Computed values

r2SCAN meta-GGA run on BePt2Fe (P4/mmm), (001) slab finished: γ_surf = 2.07 J/m^2
r2SCAN with spin–orbit coupling run on CrAlNaF6 (Imma) finished: orbital moment per Cr atom (M ∥ c) = -0.027 μ_B, orbital magnetic moment of chromium with spins along the a axis = -0.024 μ_B
r2SCAN meta-GGA run on Mg3Sc4Th (P4/mmm) finished: N_6d(EF) of Th in states/(eV·Th atom) = 0.71, N_5f(EF) of Th in states/(eV·Th atom) = 0.32, N_3d(EF) of Sc in states/(eV·Sc atom) = 1.33
r2SCAN meta-GGA run on V2CaO5 (Pmmn), XPS V 2p signal, reference: vanadium, in space group 229 finished: initial-state component of the XPS chemical shift = 1.48 eV
r2SCAN+U run on V2Mn3Co3O16 (P1) finished: K0 = 137 GPa
r2SCAN meta-GGA run on CoTi3Hf3Te2 (P-62m) finished: ρ × λ (worst axis) = 80.1 ×10⁻¹⁶ Ω m²
PBE0 run on hexagonal La2O3, nearest-neighbor Zr_{La}–N_{O} pair (remark: the host may rearrange around N_O–Zr_La(+5); N_O–Zr_La(+5) may not be converged) finished: E(+3/+5) - E_VBM = 1.98 eV
DFT (PBEsol) run on NiP2 (P21/c) finished: near-Fermi-level density of states (DOS, window half-width ≈ 0.4 eV) = 0.223 states/eV per atom, G_Hill = 74.93 GPa, Young's modulus E in the Hill approximation = 189.6 GPa, ΔE relative to the pyrite structure = 110.7 meV per atom, VRH Poisson's ratio = 0.265, polycrystalline longitudinal sound velocity = 6.932 km/s
r2SCAN with HSE06 band edges run on TiZrO4 (P2/c), Ti_{Zr}, in the growth limit that most favours this defect finished: formation energy at the VBM for charge state -1 = 4.71 eV
DD-PBE0 run on Ba2CdH6 (P-3m1) finished: calculated energy gap = 2.66 eV
HSE06 hybrid DFT run on In3RhMgCa (Pmma), XPS Ca 2p3/2 signal finished: Fermi-referenced EB = 345.14 eV
PET-OMat-S (machine-learned potential) run on FeCo7 (Pmmm) finished: V/N = 11.0 Å³ per atom
r2SCAN meta-GGA run on MgScY (I4mm) finished: N_4d(EF) of Y in states/(eV·Y atom) = 0.78, N_3d(EF) of Sc in states/(eV·Sc atom) = 0.75
DFT (PBEsol) run on Zn2HgCdTe4 (Cm), uniaxial strain ∥ [100]: +1% (remark: without LO-TO splitting) finished: highest optical phonon frequency at Γ = 177 cm⁻¹
r2SCAN+rVV10 run on Bi4Ca12N3Se (Im-3m) (remark: metallic, and in good metals electrons carry most of the heat) finished: Pugh's ratio B/G = 1.33, vl = 4.68 km/s, S-wave velocity VS = 2.87 km/s, vm = 3.17 km/s, characteristic Debye temperature Θ = 322 K, theoretical minimum κL = 0.68 W/(m K)
r2SCAN+U run on Fe2Li3HP4O14 (P-1) finished: magnetic moment per atom = 0.00 μB/atom